Computed values

formula & space group & system & method & remark & result & experiment \\
\hline
tetragonal TiAl$_3$(001)/orthorhombic ThS$_2$(100) & - & - & r2SCAN+rVV10 & this method failed a lab check: work of separation & work of separation 1.70 J/m² & - \\
Al$_3$Ru$_4$B$_2$ & P4/mmm & - & r2SCAN+SOC & The undoped crystal's own electrons and holes change the coefficient by 10 μV/K or more up to 10²¹ per cm³ at 300 K, up to 10²¹ at 600 K and up to 10²¹ at 900 K, and the second set's often at heavier doping and lower temperature too. Those values hang on the overlap, and on giving electrons and holes the same relaxation time. r2SCAN can close a real gap. HSE06 gives these bands no gap & undoped Seebeck coefficient at 300 K 0 μV/K; undoped Seebeck coefficient at 600 K 3 μV/K; undoped Seebeck coefficient at 900 K 7 μV/K & - \\
K2ThI6 & P-31m & - & HSE06 hybrid DFT & - & computed band gap 4.26 eV & - \\
a-In$_{14.6}$Zn$_{14.6}$Ge$_{11.4}$O$_{59.3}$ & - & - & r2SCAN+rVV10 & a learned potential made the glass; this method failed its lab check; its conductivities tend to be low & Allen–Feldman κ at 100 K 0.430 W/m-K; Allen–Feldman κ at 150 K 0.552 W/m-K; Allen–Feldman κ at 200 K 0.631 W/m-K; Allen–Feldman κ at 250 K 0.685 W/m-K; Allen–Feldman κ at 400 K 0.766 W/m-K; Allen–Feldman κ at 500 K 0.791 W/m-K & - \\
Ag$_4$Mg$_2$CaSr & R$\bar{3}$m & - & r2SCAN meta-GGA & - & abs(C$_Q$) for Ca 1.57 MHz; highest Ca NQR frequency 0.337 MHz; electric field gradient V$_{zz}$ at Mg 2.14 ×10²¹ V/m²; Mg-site field-gradient asymmetry parameter 0.00; abs(C$_Q$) for Mg 10.3 MHz; highest Mg NQR frequency 3.09 MHz & - \\
TeSe$_2$O$_6$ & P2$_1$/c & - & r2SCAN meta-GGA & - & shortest Se–O bond length 1.71 Å; shortest Te–O bond length 2.15 Å & - \\
TaMnNi5Rh & Pmmm & -1.6% uniaxial strain along [010] & r2SCAN meta-GGA & - & longest Mn bond length in the first coordination shell 2.586 Å; average lateral strain 0.458 % & - \\
TlHfPS5 & P-1 & - & r2SCAN+rVV10 & - & electron effective mass at 3° from the b axis 0.44 m₀; electron effective mass at 17° from [10$\bar{1}$] 3.1 m₀; m$_e$* (18° from a*) 7.1 m₀ & - \\
zircon-type HoAsO$_4$ & - & T = 300 K & r2SCAN meta-GGA & - & κ$_{lat}$ (a axis) 10 W/m-K; κ$_L$ along b 10 W/m-K; κ$_{ph}$ ∥ c 13 W/m-K & - \\
V11MnGa6N6 & P31m & double counting: fixed, bands: r2scan, kelvin: 600 & r2SCAN+DMFT at 600 K with a fixed double counting & - & magnetic-ion share of the DMFT DOS at the gap edge where that share is smaller (0 if gapless or if a wide band sets the gap) 0.00 % & - \\
1T-ZrS$_2$ & - & non-spin-polarized & r2SCANh & - & formation enthalpy -1.84 eV atom⁻¹ & ZrS2 (P-3m1): formation enthalpy -135.3 kcal/mol (298 K) \\
amorphous Ge30Se42Te28 & - & - & r2SCAN+rVV10 & a learned potential made the glass; this method failed its lab check; its conductivities tend to be low & Allen–Feldman κ at 100 K 0.120 W/m-K; Allen–Feldman κ at 150 K 0.126 W/m-K; Allen–Feldman κ at 200 K 0.128 W/m-K; Allen–Feldman κ at 250 K 0.130 W/m-K; Allen–Feldman κ at 400 K 0.131 W/m-K; Allen–Feldman κ at 500 K 0.132 W/m-K & - \\
a-AsTe & - & - & r2SCAN+rVV10 & a learned potential made the glass & ρ 5.35 g/cm3 & - \\
C7H5AlCl2O2 & P-1 & - & r2SCAN+rVV10 & - & K/μ 3.16; speed of longitudinal sound waves 3.07 km/s; shear sound velocity 1.45 km/s; average speed of sound 1.63 km/s; T$_D$ 207 K; theoretical minimum κ$_L$ 0.60 W/m-K & - \\
BaSc2Te4 & Pnma & - & HSE06 hybrid DFT & - & computed band gap 1.04 eV & - \\
FeLi$_4$H$_6$ & R$\bar{3}$c & - & r2SCAN meta-GGA & - & electric field gradient V$_{zz}$ at Fe 1.19 ×10²¹ V/m²; Fe-site field-gradient asymmetry parameter 0.00; electric field gradient V$_{zz}$ at H 0.85 ×10²¹ V/m²; H-site field-gradient asymmetry parameter 0.14; abs(C$_Q$) for H 0.059 MHz; highest H NQR frequency 0.046 MHz & - \\
Br$_5$AsF$_6$ & C2/c & - & r2SCAN+rVV10 shifted to the HSE06 gap & - & refractive index n (λ → ∞) 1.80; optical dielectric constant 3.23; refractive index at 589 nm 1.90; birefringence in the long-wavelength limit 0.553; optical anisotropy Δn (589 nm) 0.697; photon energy at which the direct absorption coefficient reaches 1 μm⁻¹ 3.00 eV & - \\
TiY$_3$K$_3$Se$_8$ & R$\bar{3}$m & - & r2SCAN+rVV10 & - & average atomic basin volume of potassium from Bader analysis 21.7 Å^3; average atomic basin volume of yttrium from Bader analysis 15.1 Å^3; average atomic basin volume of titanium from Bader analysis 10.2 Å^3; average atomic basin volume of selenium from Bader analysis 37.9 Å^3 & - \\
La$_2$Si$_2$O$_7$ & C2/m & - & r2SCAN meta-GGA & - & occupation n_5d per La atom 1.1; occupied La 5d band centre relative to the VBM -2.49 eV; occupation n_4f per La atom 0.2; occupied La 4f band centre relative to the VBM -1.45 eV; occupation n_3p per Si atom 0.9; occupied Si 3p band centre relative to the VBM -3.62 eV & - \\
HgF2 & Fm-3m & holes & HSE06+SOC & - & Seebeck coefficient (1e+18 cm⁻³ doping, 300 K) 613 μV/K; Seebeck coefficient (1e+19 cm⁻³ doping, 300 K) 416 μV/K; Seebeck coefficient (1e+20 cm⁻³ doping, 300 K) 229 μV/K; Seebeck coefficient (1e+21 cm⁻³ doping, 300 K) 124 μV/K & - \\
NiNCl$_2$ & C2/m & - & HSE06 hybrid DFT & - & size of the largest magnetic moment inside any nickel atomic sphere 1.68 μ_B; size of the largest magnetic moment inside any chlorine atomic sphere 0.14 μ_B & - \\
GaCoTh & P$\bar{6}$2m & - & r2SCAN meta-GGA & - & Eliashberg coupling constant λ 0.48; proportion of the total e-ph coupling strength λ carried by the three lowest-lying branches 18 %; superconducting transition temperature 0.76 K; anisotropic T$_c$ 0.78 K; superconducting transition temperature from the McMillan formula 0.86 K; superconducting transition temperature from the Allen–Dynes formula 0.87 K & - \\
AlHTe & P1 & - & r2SCAN+rVV10 shifted to the HSE06 gap & - & computed absorption threshold measured from the band-gap energy 0.79 eV; photon energy at which the direct absorption coefficient reaches 10 μm⁻¹ 3.67 eV; direct-transition absorption coefficient α(589 nm) 0.00 per μm; theoretical maximum power conversion efficiency of a 0.5 μm thick solar cell from direct absorption 2.5 % & - \\
a-Si$_{20.3}$Ca$_{19.5}$O$_{60.2}$ & - & - & r2SCAN+rVV10 & a learned potential made the glass & minimum thermal conductivity at 300 K (Cahill-Pohl model) 1.0 W/m-K; Cahill-Pohl minimum thermal conductivity at high temperature 1.2 W/m-K; longitudinal sound velocity 5.87 km/s; transverse speed of sound 3.12 km/s & - \\